First-principles data

ThGeO4 (space group I41/a) by r²SCAN => vibrational free energy at 50 K 67 meV atom⁻¹, vibrational free energy at 100 K 66 meV atom⁻¹, vibrational free energy at 200 K 56 meV atom⁻¹, vibrational free energy at 298 K 39 meV atom⁻¹, vibrational free energy at 600 K -48 meV atom⁻¹, vibrational free energy at 1000 K -219 meV atom⁻¹
orthorhombic Fe1 P1 S1 (space group Pmn2_1) by r²SCAN => vibrational free energy at 50 K 59 meV atom⁻¹, vibrational free energy at 100 K 58 meV atom⁻¹, vibrational free energy at 200 K 51 meV atom⁻¹, vibrational free energy at 298 K 37 meV atom⁻¹, vibrational free energy at 600 K -46 meV atom⁻¹, vibrational free energy at 1000 K -214 meV atom⁻¹
RbClO4 (space group Pnma) by r²SCAN => vibrational free energy at 50 K 80 meV atom⁻¹, vibrational free energy at 100 K 75 meV atom⁻¹, vibrational free energy at 200 K 58 meV atom⁻¹, vibrational free energy at 298 K 33 meV atom⁻¹, vibrational free energy at 600 K -74 meV atom⁻¹, vibrational free energy at 1000 K -269 meV atom⁻¹
monoclinic N2 Se2 Sn1 (space group C2/m) by r2SCAN+rVV10 => vibrational free energy at 50 K 48 meV atom⁻¹, vibrational free energy at 100 K 41 meV atom⁻¹, vibrational free energy at 200 K 14 meV atom⁻¹, vibrational free energy at 298 K -24 meV atom⁻¹, vibrational free energy at 600 K -182 meV atom⁻¹, vibrational free energy at 1000 K -447 meV atom⁻¹
monoclinic Ag5 Ba2 La1 S6 (space group C2/m) by r²SCAN => vibrational free energy at 50 K 24 meV atom⁻¹, vibrational free energy at 100 K 18 meV atom⁻¹, vibrational free energy at 200 K -8 meV atom⁻¹, vibrational free energy at 298 K -45 meV atom⁻¹, vibrational free energy at 600 K -201 meV atom⁻¹, vibrational free energy at 1000 K -468 meV atom⁻¹
orthorhombic H4 Mn1 N2 O4 S1 (space group Pccn) by r²SCAN => vibrational free energy at 50 K 175 meV atom⁻¹, vibrational free energy at 100 K 173 meV atom⁻¹, vibrational free energy at 200 K 166 meV atom⁻¹, vibrational free energy at 298 K 154 meV atom⁻¹, vibrational free energy at 600 K 92 meV atom⁻¹, vibrational free energy at 1000 K -32 meV atom⁻¹
Ba2Ru3O10 (space group C2/m) by r²SCAN => vibrational free energy at 50 K 63 meV atom⁻¹, vibrational free energy at 100 K 61 meV atom⁻¹, vibrational free energy at 200 K 50 meV atom⁻¹, vibrational free energy at 298 K 32 meV atom⁻¹, vibrational free energy at 600 K -61 meV atom⁻¹, vibrational free energy at 1000 K -239 meV atom⁻¹
monoclinic Ag1 Ge1 P3 Si1 (space group Cm) by r²SCAN => vibrational free energy at 50 K 47 meV atom⁻¹, vibrational free energy at 100 K 44 meV atom⁻¹, vibrational free energy at 200 K 29 meV atom⁻¹, vibrational free energy at 298 K 6 meV atom⁻¹, vibrational free energy at 600 K -106 meV atom⁻¹, vibrational free energy at 1000 K -312 meV atom⁻¹
MAX-phase Ti2GaC by r²SCAN => vibrational free energy at 50 K 61 meV atom⁻¹, vibrational free energy at 100 K 59 meV atom⁻¹, vibrational free energy at 200 K 49 meV atom⁻¹, vibrational free energy at 298 K 31 meV atom⁻¹, vibrational free energy at 600 K -62 meV atom⁻¹, vibrational free energy at 1000 K -240 meV atom⁻¹
tetragonal Mn11 Pd21 (space group P4/mmm) by r²SCAN => vibrational free energy at 50 K 27 meV atom⁻¹, vibrational free energy at 100 K 23 meV atom⁻¹, vibrational free energy at 200 K 3 meV atom⁻¹, vibrational free energy at 298 K -28 meV atom⁻¹, vibrational free energy at 600 K -168 meV atom⁻¹, vibrational free energy at 1000 K -413 meV atom⁻¹